Calculated properties

DFT-r2SCAN predicts that Ir<sub>5</sub>Co<sub>4</sub> [Immm] has a bulk modulus of 282 GPa.
HSE06+D3 predicts that a neutral vacancy on the selenium sublattice (V<sub>Se</sub>) in BiSbSe<sub>3</sub> [Pnma] has a change of the net moment by a vacancy of 0.00 μB.
r2SCAN+U predicts that IrPdCoO<sub>6</sub> [P-31c] has a quadrupole coupling size (O) of 6.22 MHz and a highest NQR line (O) of 1.81 MHz.
r2SCAN+rVV10 predicts that AlAgGeTe<sub>4</sub> [I-4] has a volume of 31 Å³ per atom.